orthorhombic Sc$_{3}$SiS$_{2}$ (Immm, #71), (011) surface, terminated by half a layer of Sc, with S, Sc and Si beneath by r²SCAN → specific surface energy 1.28 J/m²
Fe3Ta2Se8 (Pbam) by r²SCAN → principal EFG component V$_{zz}$ at the Ta site -12.3 ×10²¹ V/m², η$_{Q}$(Ta) 0.52, unsigned quadrupole coupling constant (QCC) of Ta 944 MHz, highest NQR transition frequency for Ta 196 MHz
YP5O14 (C2/c) by r²SCAN → square root of the a-axis mean-square displacement of O at 298 K 0.112 Å, b-axis RMS displacement of O at 298 K 0.110 Å, rms displacement of O along c at 298 K 0.106 Å
monoclinic BiIn$_{4}$Ag (C2/m, #12) by r²SCAN → formation energy 0.05 eV per atom
LiMn3F7 (Cmcm) by r2SCAN+U → effective mass of electrons 0.57 m₀
trigonal RuFe$_{2}$Sr$_{3}$O$_{9}$ (P$\bar{3}$m1, #164) by r2SCAN+U (remark: metallic, and in good metals electrons carry most of the heat) → bulk modulus divided by modulus of rigidity 2.02, longitudinal wave speed c$_{L}$ 6.97 km s⁻¹, transverse sound velocity 3.81 km s⁻¹, Debye velocity 4.25 km s⁻¹, Θ$_{D}$ 554 K, theoretical minimum κ$_{L}$ 1.6 W m-1 K-1
orthorhombic Sn$_{3}$Zn$_{2}$MgO$_{6}$ (Fmm2, #42) by optB86b-vdW+U (remark: doubtful: it includes the strain energy of another functional's geometry) → mixing energy relative to MgSnO$_{2}$ and ZnSnO$_{2}$ in the I4mm structure 6.647 meV per atom
monoclinic silver(I) carbonate, strained +1.5% in shear between [001] and [010] by r²SCAN → mean distance to the closest neighbouring atom 1.597 Å, min. C–1NN distance 1.282 Å, maximum distance from C to its first-shell neighbors 1.296 Å
monoclinic ZnHg$_{5}$S$_{5}$Te (Cm, #8) by HSE → theoretical minimum direct energy gap 0.698 eV, hole effective mass (harmonic mean over directions) 0.336 m₀
triclinic ZrCaGeO$_{5}$ (P$\bar{1}$, #2) by r²SCAN → O 2p electron count per atom (filled states) 5.1, mean energy of the filled oxygen 2p states measured from the valence band edge -1.92 eV
tetragonal RuNiLaP$_{2}$ (I$\bar{4}$m2, #119) by r²SCAN → La magnetic moment 0.03 Bohr magnetons, Ni magnetic moment 0.27 Bohr magnetons, Ru magnetic moment 0.17 Bohr magnetons
tetragonal Ru$_{2}$Sc$_{3}$Y (P4/mmm, #123) by r²SCAN → net magnetic moment μ 0.03 μB/atom
orthorhombic Ni$_{2}$La$_{2}$O$_{3}$N (Fmmm, #69) by r2SCAN+rVV10 → DOS within ~0.4 eV of E$_{F}$ 0.287 states/eV per atom, spin polarisation near the Fermi level -23.67 %, largest on-site spin moment 0.695 Bohr magnetons
Li2CuSb (F-43m), at 300 K by r²SCAN → size of cubic forces relative to harmonic forces in per cent for classical thermal motion 26, percent 4-phonon contribution to τ⁻¹ of heat-carrying phonons 26, off-diagonal contribution to lattice thermal conductivity in percent 6
tetragonal SnIn$_{2}$Te (I$\bar{4}$2d, #122) by r2SCAN+rVV10 → 11 component of the elastic stiffness tensor in Voigt notation 52.2 GPa, 12 component of the elastic stiffness tensor in Voigt notation 32.7 GPa, 13 component of the elastic stiffness tensor in Voigt notation 31.0 GPa, 33 component of the elastic stiffness tensor in Voigt notation 54.9 GPa, 44 component of the elastic stiffness tensor in Voigt notation 22.3 GPa, 66 component of the elastic stiffness tensor in Voigt notation 23.9 GPa
trigonal Mo$_{2}$ZnMgAs$_{4}$ (P$\bar{3}$m1, #164) by AM05 → DOS within ~0.2 eV of E$_{F}$ 0.280 states/eV per atom
tetragonal InMg$_{2}$La (P4/mmm, #123) by r²SCAN → hyperbolic bandwidth 0.00 eV, absorptive part ε$_{2}$ of the interband dielectric function averaged from 800 to 2500 nm 30
tetragonal AlIr$_{5}$V$_{4}$ (P4/mmm, #123) by r²SCAN → net magnetic moment μ 0.00 μB/atom
Sr5SSe4 (I4/mmm) by rVV10 → hole effective mass (harmonic mean over directions) 0.433 m₀
rhombohedral GaMn$_{2}$Zn$_{2}$BiTe$_{4}$ (R3m, #160) by HSE → theoretical energy band gap 0.72 eV
MgZr4Ru5 (P4/mmm) by r²SCAN → theoretical energy band gap 0.00 eV
tetragonal SnZnMgSe$_{4}$ (I$\bar{4}$, #82) by r²SCAN → refractive index n$_{⊥}$ for polarisation normal to c 2.464, refractive index for light polarized along the c axis 2.560
orthorhombic SnAu$_{2}$Te$_{2}$S (Cmc2$_{1}$, #36) by r2SCAN+rVV10 → net magnetic moment μ 0.00 μB/atom
monoclinic AgGe$_{2}$As$_{3}$ (Cc, #9) by r²SCAN → avg. Bader charge (Ag) 0.10 e, avg. Bader charge (Ge) 0.49 e, avg. Bader charge (As) -0.36 e
tetragonal CrB (I41/amd) by r²SCAN (remark: the magnetic order is undecided) → net magnetic moment μ 0.00 μB/atom
orthorhombic In$_{3}$Zn$_{2}$La$_{2}$ (Cmcm, #63) by r²SCAN → shear modulus 40.6 GPa, elastic modulus 99.8 GPa, ν 0.23, crystal density 6.96 g/cm^3, modulus of hydrostatic compression 61.3 GPa, A$_{U}$ 0.20
rhombohedral Pu$_{3}$ThK$_{4}$S$_{8}$ (R$\bar{3}$m, #166) by r2SCAN+rVV10 → Th 6d partial density of states at the Fermi level per eV per Th atom 0.17, Th 5f partial density of states at the Fermi level per eV per Th atom 0.14, Pu 6d partial density of states at the Fermi level per eV per Pu atom 0.23, Pu 5f partial density of states at the Fermi level per eV per Pu atom 2.59, S 3p partial density of states at the Fermi level per eV per S atom 0.026
triclinic Ga$_{4}$Y$_{4}$O$_{11}$ (P1, #1) by HSE → theoretical energy band gap 2.74 eV
monoclinic C$_{6}$H$_{16}$Cl$_{2}$N$_{2}$Pd (Cc, #9) by r2SCAN+rVV10 → minimum hydrogen–carbon bond distance d$_{min}$ 1.09 Å, minimum nitrogen–carbon bond distance d$_{min}$ 1.48 Å, minimum nitrogen–palladium bond distance d$_{min}$ 2.07 Å, minimum palladium–chlorine bond distance d$_{min}$ 2.32 Å
FrNpBr6 (R-3m) by r2SCAN+U → E above hull 68 meV per atom, crystal density 4.88 g/cm^3
Mg12Cd5InSe6S12 (Cm) by HSEsol → net magnetic moment μ 0.00 μB/atom
orthorhombic InK$_{3}$Sb$_{2}$ (Ibam, #72) by r2SCAN+rVV10 → electron mass parallel to the a-axis 0.55 m₀, electron effective mass along the c axis 0.64 m₀, electron m* (∥ b) 0.77 m₀